DFT results

At the a dielectric-dependent hybrid + spin-orbit coupling level, the Sr0.5Ba0.5TiO3/YGaO3 interface, pseudomorphic on SrTiO3(001) (remark: this method failed a lab check: barrier for electrons) shows a CBM of YGaO3 relative to Sr0.5Ba0.5TiO3 of 2.205 eV.
At the HSE06 + spin-orbit coupling level, the GaP0.875As0.125/GaP interface, pseudomorphic on GaP(001) shows a CBM of GaP relative to GaP0.875As0.125 of 0.008 eV, a VBM of GaP0.875As0.125 relative to GaP of 0.116 eV, a calculated band gap Eg of GaP0.875As0.125 of 2.095 eV and a calculated band gap Eg of GaP of 2.218 eV.
According to HSE06 + spin-orbit coupling, CdTe/Hg0.5625Cd0.4375Te on CdTe(110) has a CBM of Hg0.5625Cd0.4375Te relative to CdTe of -0.672 eV, a VBM of CdTe relative to Hg0.5625Cd0.4375Te of -0.278 eV, a calculated band gap Eg of CdTe of 1.266 eV and a calculated band gap Eg of Hg0.5625Cd0.4375Te of 0.316 eV.
At the HSE06 + spin-orbit coupling level, AlAs0.4375P0.5625/AlAs0.3125P0.6875 on GaAs(001) shows a CBM of AlAs0.3125P0.6875 relative to AlAs0.4375P0.5625 of -0.054 eV, a VBM of AlAs0.4375P0.5625 relative to AlAs0.3125P0.6875 of 0.033 eV, a calculated band gap Eg of AlAs0.4375P0.5625 of 1.902 eV and a calculated band gap Eg of AlAs0.3125P0.6875 of 1.880 eV.
At the a dielectric-dependent hybrid + spin-orbit coupling level, β-In0.25Ga1.75O3/β-Ga2O3 on β-AlIn0.5Ga0.5O3(010) shows a CBM of β-Ga2O3 relative to β-In0.25Ga1.75O3 of 0.197 eV, a calculated band gap Eg of β-In0.25Ga1.75O3 of 4.784 eV and a calculated band gap Eg of β-Ga2O3 of 4.935 eV.
According to HSE06 + spin-orbit coupling, the Al0.9375In0.0625As/Ga0.6875Al0.3125As interface, pseudomorphic on GaAs(110) has a CBM of Ga0.6875Al0.3125As relative to Al0.9375In0.0625As of 0.138 eV, a VBM of Al0.9375In0.0625As relative to Ga0.6875Al0.3125As of -0.316 eV, a calculated band gap Eg of Al0.9375In0.0625As of 1.897 eV and a calculated band gap Eg of Ga0.6875Al0.3125As of 1.719 eV.
At the HSE06 + spin-orbit coupling level, the Al0.8125Ga0.1875As0.3125P0.6875/AlP interface, pseudomorphic on AlP(110) shows a CBM of AlP relative to Al0.8125Ga0.1875As0.3125P0.6875 of -0.131 eV, a VBM of Al0.8125Ga0.1875As0.3125P0.6875 relative to AlP of 0.412 eV, a calculated band gap Eg of Al0.8125Ga0.1875As0.3125P0.6875 of 1.97 eV and a calculated band gap Eg of AlP of 2.25 eV.
According to HSE06 + spin-orbit coupling, the Cd0.5Zn0.5Se/Mg0.375Cd0.625S interface, pseudomorphic on Zn0.75Cd0.25Se(001) has a CBM of Mg0.375Cd0.625S relative to Cd0.5Zn0.5Se of 0.189 eV, a VBM of Cd0.5Zn0.5Se relative to Mg0.375Cd0.625S of 0.929 eV, a calculated band gap Eg of Cd0.5Zn0.5Se of 1.73 eV and a calculated band gap Eg of Mg0.375Cd0.625S of 2.85 eV.
At the a dielectric-dependent hybrid + spin-orbit coupling level, the β-Al0.75In0.5Ga0.75O3/β-Al1.25In0.5Ga0.25O3 interface, pseudomorphic on β-Al0.5Ga1.5O3(010) shows a CBM of β-Al1.25In0.5Ga0.25O3 relative to β-Al0.75In0.5Ga0.75O3 of 0.471 eV, a calculated band gap Eg of β-Al0.75In0.5Ga0.75O3 of 4.94 eV and a calculated band gap Eg of β-Al1.25In0.5Ga0.25O3 of 5.64 eV.
According to HSE06 + spin-orbit coupling, the GaSb0.625As0.375/Ga0.25In0.75As interface, pseudomorphic on InP0.875Sb0.125(001) has a CBM of Ga0.25In0.75As relative to GaSb0.625As0.375 of -0.574 eV, a VBM of GaSb0.625As0.375 relative to Ga0.25In0.75As of 0.438 eV, a calculated band gap Eg of GaSb0.625As0.375 of 0.562 eV and a calculated band gap Eg of Ga0.25In0.75As of 0.426 eV.
At the HSE06 + spin-orbit coupling level, the CdTe0.625Se0.375/CdTe interface, pseudomorphic on CdTe(001) shows a CBM of CdTe relative to CdTe0.625Se0.375 of 0.315 eV, a VBM of CdTe0.625Se0.375 relative to CdTe of -0.109 eV, a calculated band gap Eg of CdTe0.625Se0.375 of 1.061 eV and a calculated band gap Eg of CdTe of 1.266 eV.
According to HSE06 + spin-orbit coupling, the In0.9375Al0.0625As0.875Sb0.125/Ga0.9375Al0.0625Sb interface, pseudomorphic on InAs(001) has a CBM of Ga0.9375Al0.0625Sb relative to In0.9375Al0.0625As0.875Sb0.125 of 0.838 eV, a VBM of In0.9375Al0.0625As0.875Sb0.125 relative to Ga0.9375Al0.0625Sb of -0.440 eV, a calculated band gap Eg of In0.9375Al0.0625As0.875Sb0.125 of 0.254 eV and a calculated band gap Eg of Ga0.9375Al0.0625Sb of 0.652 eV.
According to a dielectric-dependent hybrid + spin-orbit coupling, the Na0.5K0.5TaO3/LaSc0.5Ga0.5O3 interface, pseudomorphic on Na0.5K0.5TaO3(001) (remark: this method failed a lab check: barrier for electrons) has a CBM of LaSc0.5Ga0.5O3 relative to Na0.5K0.5TaO3 of 2.889 eV.
According to a dielectric-dependent hybrid + spin-orbit coupling, β-Al0.75Ga1.25O3/β-Ga2O3 on β-Ga2O3(010) has a CBM of β-Ga2O3 relative to β-Al0.75Ga1.25O3 of -0.748 eV, a calculated band gap Eg of β-Al0.75Ga1.25O3 of 5.78 eV and a calculated band gap Eg of β-Ga2O3 of 5.04 eV.
At the HSE06 + spin-orbit coupling level, the Ga0.0625In0.9375As/GaAs0.0625P0.125Sb0.8125 interface, pseudomorphic on InP(001) shows a CBM of GaAs0.0625P0.125Sb0.8125 relative to Ga0.0625In0.9375As of 0.900 eV, a VBM of Ga0.0625In0.9375As relative to GaAs0.0625P0.125Sb0.8125 of -0.513 eV, a calculated band gap Eg of Ga0.0625In0.9375As of 0.346 eV and a calculated band gap Eg of GaAs0.0625P0.125Sb0.8125 of 0.733 eV.
According to HSE06 + spin-orbit coupling, InAs/InAs0.6875P0.3125 on InAs0.9375P0.0625(001) has a CBM of InAs0.6875P0.3125 relative to InAs of 0.137 eV, a VBM of InAs relative to InAs0.6875P0.3125 of 0.088 eV, a calculated band gap Eg of InAs of 0.306 eV and a calculated band gap Eg of InAs0.6875P0.3125 of 0.531 eV.
According to a dielectric-dependent hybrid + spin-orbit coupling, β-In0.5Ga1.5O3/β-Al0.25In0.25Ga1.5O3 on β-In0.5Ga1.5O3(−201) has a CBM of β-Al0.25In0.25Ga1.5O3 relative to β-In0.5Ga1.5O3 of 0.120 eV, a calculated band gap Eg of β-In0.5Ga1.5O3 of 4.421 eV and a calculated band gap Eg of β-Al0.25In0.25Ga1.5O3 of 4.637 eV.
According to a dielectric-dependent hybrid + spin-orbit coupling, the CaSnO3/KTaO3 interface, pseudomorphic on KTaO3(001) (remark: this method failed a lab check: barrier for electrons) has a CBM of KTaO3 relative to CaSnO3 of -0.436 eV.
According to a dielectric-dependent hybrid + spin-orbit coupling, the Ba0.5Sr0.5Zr0.25Ti0.75O3/PbTiO3 interface, pseudomorphic on SrTiO3(001) (remark: this method failed a lab check: barrier for electrons) has a CBM of PbTiO3 relative to Ba0.5Sr0.5Zr0.25Ti0.75O3 of 0.002 eV.
According to HSE06 + spin-orbit coupling, the Zn0.5Cd0.25Mg0.25S0.25Se0.4375Te0.3125/InP interface, pseudomorphic on InP(110) (remark: this method failed a lab check: barrier for electrons) has a CBM of InP relative to Zn0.5Cd0.25Mg0.25S0.25Se0.4375Te0.3125 of -0.253 eV.
According to a dielectric-dependent hybrid + spin-orbit coupling, AgTa0.25Sb0.75O3/YScO3 on KTaO3(001) (remark: this method failed a lab check: barrier for electrons) has a CBM of YScO3 relative to AgTa0.25Sb0.75O3 of 4.134 eV.
Measurements on the interface of GaSb with AlSb find a conduction band offset of 0.487 eV (AlSb's edge is the higher, 300 K) and a valence band offset of 0.4 eV (GaSb's edge is the higher, 300 K). According to HSE06 + spin-orbit coupling, the GaSb/AlSb interface, pseudomorphic on GaSb(001) has a CBM of AlSb relative to GaSb of 0.417 eV, a VBM of GaSb relative to AlSb of 0.450 eV, a calculated band gap Eg of GaSb of 0.589 eV and a calculated band gap Eg of AlSb of 1.46 eV.
At the HSE06 + spin-orbit coupling level, InAs/Al0.6875Ga0.3125Sb on InAs(001) shows a CBM of Al0.6875Ga0.3125Sb relative to InAs of 1.362 eV, a VBM of InAs relative to Al0.6875Ga0.3125Sb of -0.363 eV, a calculated band gap Eg of InAs of 0.300 eV and a calculated band gap Eg of Al0.6875Ga0.3125Sb of 1.298 eV.
At the HSE06 + spin-orbit coupling level, the In0.25Ga0.75As0.25Sb0.75/GaSb interface, pseudomorphic on GaSb(001) shows a CBM of GaSb relative to In0.25Ga0.75As0.25Sb0.75 of 0.331 eV, a VBM of In0.25Ga0.75As0.25Sb0.75 relative to GaSb of -0.065 eV, a calculated band gap Eg of In0.25Ga0.75As0.25Sb0.75 of 0.323 eV and a calculated band gap Eg of GaSb of 0.589 eV.